Nb<sub>4</sub>N<sub>5</sub>(100) contact to bismuth diselenide (10-1) by r²SCAN+rVV10 with HSE06 band edges (remark: this method failed a lab check: a barrier's change between two metals on one substrate) => hole barrier 0.760 eV
CoTl on top of amorphous zirconia by r²SCAN with HSE06 band edges (remark: a learned potential made the glass; doubtful) => hole barrier 3.85 eV
hexagonal carbon(0001) contact to bismuth selenide (0001) by r²SCAN+rVV10 with HSE06 band edges (remark: this method failed a lab check: a barrier's change between two metals on one substrate) => hole barrier 0.93 eV
crystalline HfTaN<sub>2</sub> on top of amorphous zirconia, with 7 interfacial O atoms per nm² by r²SCAN with HSE06 band edges (remark: a learned potential made the glass; doubtful) => hole barrier 3.747 eV